1. Ni3P2 (space group P-4m2), +1% uniaxial strain along [100]: r²SCAN+rVV10 density of states within about 0.2 eV of the Fermi level 0.715 states/eV per atom, energy relative to the unstrained cell 0.393 meV/atom, uniaxial stress, positive in tension 0.939 GPa
2. HfPdGe (space group P63mc): DFT (PBEsol) density of states within about 0.2 eV of the Fermi level 0.265 states/eV per atom, shear modulus (Hill average) 65.40 GPa, Young's modulus (Hill average) 171.6 GPa, elastic constant C11 259.4 GPa, elastic constant C12 147.1 GPa, elastic constant C13 94.43 GPa
3. SrLaRu2Ge2 (space group P4mm), +2.25% shear strain between [100] and [001]: r²SCAN+SOC density of states within about 0.2 eV of the Fermi level 0.692 states/eV per atom
4. Sc3Ir2Ga (space group P4/mmm): DFT (PBEsol) (remark: doubtful) density of states within about 0.2 eV of the Fermi level 0.371 states/eV per atom
5. TiTe3 (space group P4/mmm), -2% biaxial strain in the (110) plane: SCAN+rVV10 density of states within about 0.2 eV of the Fermi level 0.467 states/eV per atom, mean Fermi velocity 8.074 10⁵ m/s, spin polarisation near the Fermi level 42.67 %, largest spin moment on one atom 1.647 μB, energy relative to the unstrained cell 12.76 meV/atom, mean in-plane stress, positive in tension -3.465 GPa
6. Co5AgCu (space group I4mm): HSE06 hybrid DFT density of states within about 0.2 eV of the Fermi level 0.293 states/eV per atom, spin polarisation near the Fermi level -37.37 %, largest spin moment on one atom 2.245 μB
7. Ru2Ni3Ag (space group P4/mmm), in the unit cell of Fe2Ni3Ag: PBEsol+SOC density of states within about 0.2 eV of the Fermi level 1.227 states/eV per atom
8. Mg3ZnIn (space group C2/m): SCAN+rVV10 (remark: doubtful) density of states within about 0.2 eV of the Fermi level 0.317 states/eV per atom
9. MoPt4 (space group I4/m): DFT (PBEsol) density of states within about 0.2 eV of the Fermi level 0.903 states/eV per atom, shear modulus (Hill average) 127.4 GPa, Young's modulus (Hill average) 334.7 GPa, elastic constant C11 447.4 GPa, elastic constant C12 210.6 GPa, elastic constant C13 234.1 GPa
10. Gd2BiO2 (space group I4/mmm): r2SCAN meta-GGA density of states within about 0.2 eV of the Fermi level 0.124 states/eV per atom, spin polarisation near the Fermi level -3.30 %, largest spin moment on one atom 6.754 μB
11. SrRuRhSi2 (space group I-4m2), (100) surface, film 4.2 angstroms in thickness: r2SCAN meta-GGA density of states within about 0.2 eV of the Fermi level 0.665 states/eV per atom
12. dicalcium cuprate (space group Immm), biaxially strained by -1% in the (100) plane: HSE06 hybrid DFT density of states within about 0.2 eV of the Fermi level 0.085 states/eV per atom, energy relative to the unstrained cell 2.974 meV/atom, mean in-plane stress, positive in tension -3.883 GPa